DFT results

When Bi1 Ca2 Pd2 (C2/c, No. 15) is calculated with r2SCAN, the total magnetic moment per formula unit is 0.00 μ_B.